DFT results

Formula  Space group  Theory  DOS at E_F [per eV per atom]
tetragonal indium selenide InSe  I4/mmm, #139  r2SCAN  0.040
tetragonal zirconium titanium silver oxide Zr2TiAgO  P4/mmm, #123  r2SCAN  0.60
tetragonal intermetallic Ti5MoNi4  P4/mmm, #123  r2SCAN  0.90
tetragonal intermetallic MnAg2Au  I-4m2, #119  r2SCAN  0.33
tetragonal intermetallic Ni2Cu7Zn3  I4/mmm, #139  r2SCAN  0.35
monoclinic zirconium rhodium nitride Zr6Rh2N  C2/m, #12  r2SCAN  0.87
tetragonal palladium aluminum telluride Pd6AlTe  P4/mmm, #123  r2SCAN  0.46
monoclinic intermetallic Sc8MgIr2  C2/m, #12  r2SCAN  0.85
trigonal calcium manganese copper antimonide Ca3Mn2Cu2Sb4  P-3m1, #164  r2SCAN  0.025
RuRh4Ga5  P4/mmm  r2SCAN  0.23
WPd3Pt12  P4/mmm  r2SCAN  1.27
tetragonal intermetallic AgZn  I4_1/amd, #141  r2SCAN  0.21
NaCl-type SnAs  -  r2SCAN  0.31
hexagonal magnesium gallium germanide Mg3Ga4Ge2  P-62m, #189  r2SCAN  0.33
triclinic La7C3I10  P-1, #2  r2SCAN+rVV10  0.21
trigonal cobalt chromium telluride CoCr4Te8  P-3m1, #164  r2SCAN  0.33
monoclinic intermetallic IrPdAl4  C2/m, #12  r2SCAN  0.19
tetragonal intermetallic Ca5Cu2Sn  I4/mcm, #140  r2SCAN  0.41
monoclinic intermetallic Fe2Co  P2_1/m, #11  r2SCAN  0.36
tetragonal intermetallic VRhIrGa  I-4m2, #119  r2SCAN  0.54
hexagonal intermetallic NbRuGa  P-62m, #189  r2SCAN  0.44
Mg5Pd4Zn4  I4/m  r2SCAN  0.29
monoclinic potassium neptunium sulfide KNp2S4  P2/m, #10  r2SCAN+rVV10  0.19
orthorhombic intermetallic Mg3Pd5  Pbam, #55  r2SCAN  0.27